DFT results

According to r2SCAN+rVV10 with HSE06 band edges, In(101) deposited on sinoite-structured Si2N2O(010) has an electron barrier of 4.26 eV.
According to r2SCAN, HoFe3Ge2 (Pnma) has a shear modulus of 62 GPa and a Young's modulus of 157 GPa.
At the r2SCAN with HSE06 band edges level, the point defect Mo_Si in sinoite (Si2ON2) (remark: further charges may be stable) shows a transition level above valence band (-2/-3) of 5.79 eV and a transition level below conduction band (-2/-3) of 0.82 eV.
At the r2SCAN level, monoclinic IrNi2Te4 (C2/m) shows a states at Fermi level with spin-orbit coupling of 0.52 per eV per atom.